Computed values

Crystal & Symmetry & Functional & Remark & Magnetic moment [μB/formula unit] \\
\hline
MgBaF$_{4}$ & No. 189 & r²SCAN & - & 0.00 \\
NaSr3GaSb2Te2 & P21/c & r²SCAN+rVV10 & - & 0.00 \\
MoZrO$_{4}$ & No. 65 & GGA-PBEsol & - & 2.00 \\
Au$_{2}$Zr & No. 139 & HSE06+D3 & in its own antiferromagnetic order & 0.00 \\
GaZnPt$_{6}$ & No. 225 & r²SCAN & - & 0.00 \\
Zr2SnB & P63/mmc & r²SCAN & - & 0.00 \\
Pd$_{3}$NiO$_{6}$ & No. 55 & r²SCAN+U & - & 0.00 \\
Mg3PdCo8 & P-4m2 & GGA-PBEsol & another spin order may be lower & 11.95 \\
Co6Ge4C & P63/mmc & GGA-PBE & - & 0.00 \\
GaCo$_{3}$N & No. 221 & r²SCAN & - & 3.23 \\
BiThY & No. 129 & r²SCAN+rVV10 & the magnetic order is undecided & 0.00 \\
Mn4Hg & I4/m & r²SCAN & - & 0.00 \\
ilmenite-type NiMnO$_{3}$ & No. 148 & r²SCAN & - & 1.0 \\
YLuB$_{4}$ & No. 191 & r²SCAN & - & 0.00 \\
CrTmO$_{4}$ & No. 141 & r²SCAN+SOC & - & 2.71 \\
CsLuO$_{4}$ & No. 88 & r²SCANh & - & 0.00 \\
Cu$_{3}$KO$_{4}$ & No. 123 & r²SCANh & - & 0.00 \\
trigonal Cr$_{5}$S$_{6}$ & - & r²SCAN & - & 3.40 \\
V$_{4}$AsCl$_{5}$ & No. 12 & r²SCAN & - & 0.00 \\
VTe$_{2}$ & No. 186 & LDA & - & 0.00 \\
SnRuPb$_{2}$O$_{6}$ & No. 87 & GGA-PBE & another spin order may be lower & 2.02 \\
Pt3RuNi4 & Pmm2 & GGA-PBEsol & another spin order may be lower & 2.25 \\
Sc2TaAlC2 & P63/mmc & r²SCAN & - & 0.00 \\
CoV2O4 & I41/amd & r²SCAN+U+rVV10 & - & 1.00 \\
NaScF4 & Cc & r²SCAN & - & 0.00 \\
ScRbO$_{2}$ & No. 194 & r²SCAN & - & 0.00 \\
KTiC$_{2}$N$_{4}$ & No. 164 & r²SCAN & the magnetic order is undecided & 1.00 \\
Zr$_{3}$ScN & No. 31 & r²SCAN & - & 0.00 \\
MnFe3Ni3 & R3m & GGA-PBEsol & doubtful; another spin order may be lower & 5.79 \\
D019 MoRh3 & P63/mmc & GGA-PBE & - & 0.00 \\
Co2Pd2Ni & I4mm & GGA-PBEsol & another spin order may be lower & 4.61 \\
Ru$_{4}$Cr$_{3}$V & No. 229 & r²SCAN & another spin order may be lower & 7.35 \\